Computed values

Task: estimate the r²SCAN+U result for SrMnOF4 [P21/m].
Answer: net magnetic moment per formula unit 0.00 μB

Task: estimate the DFT-PBEsol result for ZrCo2Ga Heusler alloy (remark: other calculations of this phase find no net moment).
Answer: magnetic moment 0.98 μB/formula unit

Task: estimate the DFT-r2SCAN result for Li2EuGeO4 [I-42m].
Answer: total magnetic moment per formula unit 7.00 μB

Task: estimate the r²SCAN+rVV10 result for GeTe2 [Ibam, No. 72].
Answer: magnetic moment 0.00 μB/formula unit